Calculated properties

Formula; Symmetry; System; experiment; Theory; Remark; Result
YMg4Ni2; P42/mnm; -; -; DFT (r2SCAN); -; "real part of the dielectric constant at a wavelength of 633 nm -5.9; imaginary relative permittivity (2nk) at 633 nm 19"
ZrAuGa intermetallic; P63mc; -; -; PET-OMat-S (machine-learned potential); -; min. optical phonon freq. at Γ (imag. as negative) 76.78 cm^-1
manganese rhodium sulfide Mn2RhS6; C2/m; -; -; r2SCAN+rVV10; -; density of states at the Fermi energy 0.40 per eV per atom
yttrium bismuth oxide YBiO3; R3c; -; -; DFT (r2SCAN); -; "hole effective mass in the ab plane 3.9 m_e; mh* (∥ c) 3.0 m_e"
Sn6Si3C; I-4m2; at 2 GPa; -; PET-MAD-S 1.6 (machine-learned potential); -; mean atomic volume 25.2 Å³/atom
ordered YAl0.5Ga0.5O3; P21/c; -; -; DFT (LDA); doubtful: it includes the strain energy of another functional's geometry; mixing energy relative to YGaO3 and YAlO3 in the Pnma structure 4.669 meV/atom
Ba4ScIr3O12; R-3m; -; -; DFT (r2SCAN); -; "O 2p electron count per atom (filled states) 5.0; oxygen 2p band centre (filled states only, Fermi level at zero) -3.82 eV"
HfRh2 intermetallic; Cmmm; -; -; DFT (r2SCAN); -; "real part of the dielectric constant at a wavelength of 633 nm 4.6; imaginary relative permittivity (2nk) at 633 nm 23"
strontium calcium antimonide SrCaSb; I4/mmm; at 4 GPa; -; DFT (r2SCAN); -; min. optical phonon freq. at Γ (imag. as negative) 69.16 cm^-1
InAlP2(001) covered by Au2Ga; -; -; -; DFT (r2SCAN); -; interfacial energy γ 0.44 J m⁻²
WPt2Ni intermetallic; I4/mmm; -; -; DFT (r2SCAN); -; ΔEf -0.24 eV/atom
cesium rubidium protactinium sulfide CsRb2PaS4; C2/m; -; -; r2SCAN+rVV10; -; "average partial charge on cesium by Bader partitioning 0.77 e; average partial charge on rubidium by Bader partitioning 0.81 e; average partial charge on protactinium by Bader partitioning 2.35 e; average partial charge on sulfur by Bader partitioning -1.18 e"
AlH5C6OCl2; P-1; -; -; r2SCAN+rVV10; -; "band gap pressure coefficient -171 meV/GPa; calculated bandgap volume deformation potential αV 1.95 eV; calculated aV (lowest direct gap) 1.72 eV; bulk modulus 11.4 GPa"
Sr3GaAl3 intermetallic; C2/m; -; -; DFT (r2SCAN); -; "real part of the dielectric constant at a wavelength of 633 nm 0.41; imaginary relative permittivity (2nk) at 633 nm 16"
yttrium cobalt ruthenium carbide YCo2RuC; P4/mmm; -; -; DFT (r2SCAN); -; product of resistivity and electron mean free path along the least favourable axis 25.6 ×10⁻¹⁶ Ω m²
Ru2Rh3Pt4 intermetallic; C2/m; -; -; DFT (r2SCAN); -; "lattice parameter along the a axis 11.54 Å; b lattice parameter 3.841 Å; lattice parameter c 6.142 Å; D_calc 16.59 g/cm³; average nearest-neighbour interatomic distance 2.656 Å; β (conventional cell) 108.3 deg"
ZrCo5; F-43m; -; -; DFT-PBEsol; -; "D_calc 8.81 g/cm³; decomposition energy ΔEd (compound minus competing phases) 49 meV/atom; DOS at EF 0.98 per eV per atom"
Mn4Zn5 intermetallic; I4/mmm; -; -; r2SCAN+SOC; -; "magnetocrystalline anisotropy K -0.27 MJ/m³; E_MCA -0.054 meV per magnetic atom"
cobalt palladium germanide CoPd3Ge4; Pm; -; -; DFT (r2SCAN); -; "G-modulus 58.0 GPa; Young modulus 152 GPa; Poisson's coefficient ν 0.31; D_calc 9.04 g/cm³; bulk modulus 132 GPa; AU 1.4"
La2ON; R-3m; -; -; DFT (r2SCAN); -; "D_calc 7.19 g/cm³; decomposition energy ΔEd (compound minus competing phases) -12 meV/atom; cohesive energy per atom 6.25 eV/atom; DOS at EF 0.30 per eV per atom"
Li3H3N2; Pm; -; -; DFT (LDA); -; "average high-frequency dielectric constant 3.402; directionally averaged long-wavelength refractive index 1.845"
bismuth tantalum oxide BiTaO4; Pnc2; -; BiTaO4 (phase not stated): density 9.149 g/cm³ (from XRD lattice parameters); DFT (r2SCAN); -; "G-modulus 37.3 GPa; Young modulus 101 GPa; Poisson's coefficient ν 0.35; D_calc 9.16 g/cm³; bulk modulus 103 GPa; AU 2.2"
Tl2TaCl4F2; C2/m; -; -; r2SCAN+rVV10 shifted to the HSE06 gap; -; "long-wavelength index of refraction 1.98; electronic part of the relative permittivity (εel) 3.93; refractive index n (λ = 589 nm) 2.09; zero-frequency electronic birefringence Δn(0) 0.063; 589 nm birefringence 0.137; direct optical absorption onset E_onset at 1 μm⁻¹ 2.29 eV"
LaIn5 intermetallic; Immm; -; -; DFT (r2SCAN); -; "Bader volume averaged over La sites 24.2 Å³; Bader volume averaged over In sites 27.2 Å³"